DFT results

Crystal  Space group  Functional  ω_max [cm^-1]  Mean phonon frequency [cm^-1]  ΘD from the first moment of the phonon DOS [K]  Largest phonon band gap [cm^-1]  Zero-point energy [meV/atom]  Specific heat cv at 298 K [J g⁻¹ K⁻¹]
Ba3AlHO4  Pnma  DFT-r2SCAN  840  325  623  136  60.4  0.349